Calculations on hexagonal Pt2PbGa2 (No. 194) with MACE-MPA-0 (machine-learned potential) yield a unit cell volume of 201.6 Å³, a number of formula units Z of 2 and a volume per atom of 20.16 Å³.
Calculations on cubic Ba2CaMoO6 (No. 225) with DFT (PBEsol) yield a cell volume V of 585.2 Å³ and a number of atoms in the cell of 40.
Calculations on Ge5Se6 (C2/m) with r²SCAN+rVV10 yield a unit-cell volume (Z = 2) of 490.2 Å³.
Calculations on orthorhombic SrNi2Ge2 (No. 69) with r2SCAN meta-GGA yield a unit cell volume of 356.9 Å³ and a number of formula units Z of 4.
Calculations on rhombohedral AlFeO3 (No. 161) with DFT (PBEsol) (remark: not the ground state) yield a unit cell volume (hexagonal axes) of 278.6 Å³ and a number of formula units Z of 6.
With PET-OMat-S (machine-learned potential), we obtain for rhombohedral ScGaO3 (No. 161) a volume of the unit cell (hexagonal axes) of 330.3 Å³, a number of formula units Z of 6 and a volume per atom of 11.01 Å³.
Calculations on tetragonal Ti2MoCu (No. 123) with HSE06 hybrid DFT yield a cell volume (4 atoms) of 60.63 Å³ and a volume per atom of 15.16 Å³.
With r²SCAN+U, we obtain for cubic dinickel trioxide (No. 206) a volume of the conventional unit cell of 756.0 Å³ and a number of formula units Z of 16.